Computed values

Bi2O3 (I-43d) by r²SCAN -> net magnetic moment 0.00 μB per formula unit
GaRh12Sb11Se12 (P3) by r²SCAN+rVV10 -> magnetic moment 0.00 μB/formula unit
TiCr2VC2 (P63/mmc) by r²SCAN (remark: doubtful; another spin order may be lower) -> total magnetic moment 0.60 μB/formula unit
MnFe3B3 (Pnma) by r²SCAN -> net magnetic moment 8.52 μB/formula unit
B2 TiZn by r²SCAN+rVV10 -> total magnetic moment 0.00 μB/formula unit
Ge7WF32 (R3m) by optB86b-vdW (remark: the magnetic order is undecided) -> total magnetic moment 1.96 μB per formula unit
RhTe2 (P-3m1) by LDA -> net magnetic moment per formula unit 0.00 μB
HfOCl (Pmmn) by r²SCAN+rVV10 -> total magnetic moment per formula unit 0.00 μB
KYFeCl6 (P312) by MN15-L (remark: another spin order may be lower) -> magnetic moment 4.00 μB/formula unit
Sc2MgGaSi (Pmc2_1) by r²SCAN -> magnetic moment 0.00 μB per formula unit
MnCo2 (Fd-3m) by LDA -> magnetic moment 5.87 μB/formula unit
EuBrF (P4/nmm) by BEEF-vdW (remark: the magnetic order is undecided) -> magnetic moment 7.00 μB/formula unit
La4Bi2O (P4/nmm) by r²SCAN+rVV10 (remark: the magnetic order is undecided) -> net moment 1.50 μB/formula unit
W3SiN6 (P-6m2) by r²SCAN -> total spin moment 0.00 μB per formula unit
Cs2CuO2 (Ibam) by r²SCAN -> magnetic moment per formula unit 0.00 μB
PdNi3 (C2/m) by PBE -> total magnetic moment per formula unit 2.34 μB
CaTiF5 (Immm) by r²SCAN (remark: not the ground state) -> net magnetic moment per formula unit 0.00 μB
BiRhTe (P2_13) by r²SCAN+D4 -> net moment per formula unit 0.00 μB
CrIr3 (Pm-3m) by vdW-DF -> total magnetic moment 1.32 μB/formula unit
Mn3ZnN (Pm-3m) by PBE (remark: not the ground state) -> total spin moment per formula unit 4.13 μB
LiCaCd (Imma) by r²SCAN -> total magnetic moment per formula unit 0.00 μB
Cu5Nb24S40 (Cm) by r²SCAN (remark: the magnetic order is undecided) -> net moment 0.29 μB per formula unit
Ca3FeN3 (P6_3/m) by PBE -> total magnetic moment 0.00 μB per formula unit
Zr3Ni5Pt4 (P-3m1) by r²SCAN -> magnetic moment 0.00 μB per formula unit
Ta5V16S40 (Pm) by r²SCAN -> magnetic moment 0.00 μB/formula unit
Ti5Ge4 (P6_3/mcm) by r²SCAN -> magnetic moment 0.00 μB/formula unit
Ba3BiBO3 (P-421m) by r²SCAN+rVV10 -> total spin moment 0.00 μB/formula unit
VGe3 (Pm-3n) by PBEsol (remark: another spin order may be lower) -> magnetic moment per formula unit 1.61 μB
CuSbTe (Cm) by r²SCAN -> net moment per formula unit 0.00 μB
Sm2BiO2 (I4/mmm) by HSE06 (remark: other calculations of this phase find no net moment) -> net moment 10.12 μB/formula unit
La2Ni3Cu14 (R-3m) by r²SCAN -> total magnetic moment per formula unit 0.00 μB
Mg7Br12 (R-3) by r²SCAN+rVV10 -> net moment per formula unit 0.00 μB